{"compound": "BiP", "space_group": "C2/m, monoclinic", "method": "PBEsol", "magnetic moment [μB/atom]": 0.00}
{"compound": "blödite (Na₂Mg(SO₄)₂·4H₂O)", "method": "r²SCAN", "electrons per atom (filled shells, H 1s)": 0.4, "band centre from the valence band top (filled shells, H 1s) [eV]": -6.76, "electrons per atom (filled shells, S 3p)": 1.2, "band centre from the valence band top (filled shells, S 3p) [eV]": -5.66, "electrons per atom (filled shells, O 2p)": 5.0, "band centre from the valence band top (filled shells, O 2p) [eV]": -2.88}
{"compound": "InI₃O₉", "space_group": "P6₃, hexagonal", "method": "r²SCAN", "highest phonon frequency [cm-1]": 850, "highest longitudinal phonon frequency at gamma [cm-1]": 850, "mean phonon frequency [cm-1]": 342, "Debye temperature of the mean phonon frequency [K]": 656, "widest phonon gap [cm-1]": 207, "zero point energy [meV/atom]": 63.6}
{"compound": "MgNiTiO₉P₂", "space_group": "Pnma, orthorhombic", "method": "r²SCAN+U", "site moments (Ni) [μB]": 1.72}
{"compound": "Rb₃BAs₂", "space_group": "C2/c, monoclinic", "method": "r²SCAN+rVV10", "mean phonon frequency (Rb) [cm-1]": 68, "mean phonon frequency (B) [cm-1]": 537, "mean phonon frequency (As) [cm-1]": 122}
{"compound": "TiAsPS₆", "space_group": "R3, rhombohedral", "method": "HSE06+D3", "calculated band gap [eV]": 2.23}
{"compound": "tetragonal LaOF", "space_group": "P4/nmm", "system": "at 600 K", "method": "r²SCAN", "frequency below which heat is carried (50%) [cm-1]": 78, "frequency below which heat is carried (90%) [cm-1]": 331}
{"compound": "TiFeSr₂O₆", "space_group": "P4/mmm, tetragonal", "system": "neutral oxygen vacancy (VO)", "method": "r²SCAN+U", "change of the net moment by a vacancy [μB]": 2}
{"compound": "ZrPu₄O₁₀", "space_group": "R3̄m, rhombohedral", "method": "r²SCAN+U", "electrons per atom (filled shells, Pu 6d)": 1.3, "band centre from the valence band top (filled shells, Pu 6d) [eV]": -4.20, "electrons per atom (filled shells, Pu 5f)": 4.7, "band centre from the valence band top (filled shells, Pu 5f) [eV]": -1.78, "electrons per atom (filled shells, Zr 4d)": 1.7, "band centre from the valence band top (filled shells, Zr 4d) [eV]": -3.98}
{"compound": "CoRhGa2", "space_group": "P4/mmm", "method": "r²SCAN", "volume [Å³/atom]": 12.7}
{"compound": "Ti3Nb2C2N3", "space_group": "I4/mmm", "system": "(110) surface, 8.6 Å film", "method": "PET-OMAD-S (machine-learned potential)", "surface energy [J/m2]": 1.40}
{"compound": "TaTl₂RbBr₈", "space_group": "P2/m, monoclinic", "method": "r²SCAN+rVV10", "hole mass (at 2° from c) [m_e]": 0.65, "hole mass (along b) [m_e]": 0.99, "hole mass (at 2° from the normal to the bc plane) [m_e]": 9.1}
{"compound": "SnHfO₄", "space_group": "P2₁/m, monoclinic", "method": "HSE06", "remark": "doubtful: it includes the strain energy of another functional's geometry", "formation energy [eV/atom]": -2.64}
{"compound": "SnTi₃", "space_group": "I4/mmm, tetragonal", "method": "r²SCAN", "mean Bader basin volume (Ti) [Å³]": 14.8, "mean Bader basin volume (Sn) [Å³]": 28.2}
{"compound": "HfSn3S3Se5", "space_group": "P3m1", "method": "LDA", "calculated band gap [eV]": 0.35}
{"compound": "HgZnAg₈Ca₂", "space_group": "P6̄m2, hexagonal", "method": "HSE06", "remark": "without LO-TO splitting", "highest zone-center phonon [cm-1]": 209}
{"compound": "Pu₃PbTl₂O₁₂", "space_group": "P1̄, triclinic", "method": "r²SCAN+U", "energy above hull [meV/atom]": 215, "density [g/cm³]": 8.41}
{"compound": "Ga₄SrO₇", "space_group": "Pmn2₁, orthorhombic", "method": "r²SCAN", "remark": "signs depend on the cell's orientation", "ions' part of the Pockels coefficient (r13) [pm/V]": 1.72, "ions' part of the Pockels coefficient (r33) [pm/V]": 1.77, "ions' part of the Pockels coefficient (r51) [pm/V]": 1.11, "ions' part of the Pockels coefficient (r23) [pm/V]": 1.01, "ions' part of the Pockels coefficient (r42) [pm/V]": 0.31}
{"compound": "VZrC", "space_group": "P2₁/m, monoclinic", "method": "PET-OMat-S (machine-learned potential)", "lowest optical phonon at the zone centre (negative if imaginary) [cm⁻¹]": 167.4}
{"compound": "SbSeCl", "space_group": "Pnma, orthorhombic", "method": "r²SCAN+rVV10 shifted to the HSE06 gap", "refractive index at long wavelengths": 2.89, "electronic permittivity": 8.36, "refractive index at 589 nm": 3.23, "birefringence at long wavelengths": 0.315, "birefringence at 589 nm": 0.440, "onset of direct absorption at 1 per μm [eV]": 2.31}
{"compound": "amorphous Ni60Co24B16", "method": "r²SCAN", "remark": "a learned potential made the glass; this method failed its lab check", "vibrational thermal conductivity at 300 K [W/(m K)]": 1}
{"compound": "Zn₃LaSr₂", "space_group": "Cmmm, orthorhombic", "method": "r²SCAN", "nearest neighbours (La–Zn) [Å]": 3.19, "nearest neighbours (Sr–Zn) [Å]": 3.27}
{"compound": "CsLiHgTe2", "space_group": "I-4m2", "method": "PBEsol", "lowest optical phonon at the zone centre (negative if imaginary) [cm⁻¹]": 42.59}
{"compound": "Zn₂SrBaO₂Te₂", "space_group": "P3m1, trigonal", "system": "at 300 K", "method": "r²SCAN", "cubic forces at classical thermal displacements percent of harmonic": 23, "four phonon percent of heat carrying phonons scattering": 9, "tunnelling percent of conductivity": 2}